Computed values

## orthorhombic Na3USe4 (Cmmm, #65)
r2SCAN+rVV10 results
electrons per atom (filled shells, U 6d): 2.6
electrons per atom (filled shells, U 5f): 2.8
band centre from the valence band top (filled shells, U 5f): -0.64 eV
electrons per atom (filled shells, Se 4p): 4.7
band centre from the valence band top (filled shells, Se 4p): -1.49 eV

## Na4PuSb3Te8 (R-3m)
r2SCAN+rVV10 results
computed band gap with spin-orbit coupling: 0.60 eV